DFT results

At the DFT-r2SCAN level, Zn8Al7SbAs8S8 (R3m, No. 160) shows a unit cell volume (hexagonal axes, 96 atoms) of 2095 Å³.

According to DFT-r2SCAN, Mn5RhIr2 (Cmmm, No. 65) has a unit cell volume (Z = 2) of 221.4 Å³.